Compound  Space group  Case  Theory  Result
Sr2LuIrO6  P21/c  at 300 K  r2SCAN  frequency below which heat is carried (50%) 57 cm-1; frequency below which heat is carried (90%) 157 cm-1
CaPdScO4  C2/c  -  r2SCAN  magnetic moment 0.00 μB per atom
Ti2Rh2SbAs  Pm  N on As's site, site 1a at 0.25 0 0.24  r2SCAN with HSE06 band edges  emission width at 300 K (hole capture at charge -2) 0.22 eV
EuIrSn2  Cmcm  -  r2SCAN  volume 23.2 Å³ per atom
K4Mg2SnGe  Amm2  -  r2SCAN  energy above hull 23 meV/atom; cohesive energy 1.95 eV/atom; density 2.22 g/cm³; formation energy with spin-orbit coupling -0.203 eV/atom
NaLiNiH4  I4mm  -  r2SCAN  nearest neighbours (Ni–H) 1.58 Å; nearest neighbours (Li–H) 2.06 Å; nearest neighbours (Na–H) 2.20 Å
AlB3P2As2  P3m1  biaxial ε∥ = +2%, (0001) plane  PBEsol  volume 14.8 Å³ per atom
GdSb2  Cmce  -  r2SCAN+rVV10  elastic constant (C44) 34.9 GPa; elastic constant (C55) 24.1 GPa; elastic constant (C66) 25.8 GPa
Cs2LiLaAt6  Fm-3m  -  r2SCAN+rVV10  electrons per atom (filled shells, Cs 5p) 6.0; band centre from the valence band top (filled shells, Cs 5p) -8.01 eV; electrons per atom (filled shells, La 5d) 1.8; band centre from the valence band top (filled shells, La 5d) -2.11 eV; electrons per atom (filled shells, La 4f) 0.2; band centre from the valence band top (filled shells, La 4f) -0.75 eV
La2RhSi3  P6/mmm  -  r2SCAN  unscreened plasma energy of free electrons 2.66 eV; least unscreened plasma energy over polarisations 2.61 eV; lowest plasmon 14.32 eV; sunlight absorbed by an opaque piece 50 %; daylight through a 10 nm film 27 %; width of hyperbolic range 0.00 eV
Sn5AsP4  Immm  -  r2SCAN  shear modulus 47.7 GPa; Young's modulus 119 GPa; Poisson ratio 0.25; density 6.02 g/cm³; hydrostatic bulk modulus 79.6 GPa; universal anisotropy index 0.38
Y4CuAt5  C2/m  -  r2SCAN+rVV10  field gradient Vzz (Cu) -4.43 ×10²¹ V/m²; field gradient's asymmetry (Cu) 0.03; quadrupole coupling size (Cu) 23.6 MHz; highest NQR line (Cu) 11.8 MHz